DFT results

Pt6RhMo2 [No. 12] was studied in r2SCAN meta-GGA, where its conventional cell volume (18 atoms) equals 270.4 Å³.
ordered PdIn1.25Ga0.75 [No. 215] was studied in MACE-MPA-0 (machine-learned potential), where its volume of the conventional unit cell (12 atoms) equals 253.3 Å³.